DFT results

Pt_{Pd} (next to 8 Pd and 4 Ta) in TaPd6Te (space group P4/mmm) (sublattice concentration 1/24) was studied in r²SCAN, where its substitution energy E_sub equals -0.33 eV.

Ir_{Si} in Si (sublattice concentration 1/54) was studied in PET-OMat-S (machine-learned potential), where its substitution energy E_sub equals 0.67 eV.